Formula; Space group; Method; Sommerfeld coefficient γ (r2SCAN, SOC-corrected where applicable) [mJ/(mol K²)]
MnP-type PdSi; Pnma; r2SCAN with the coupling to phonons; 1.60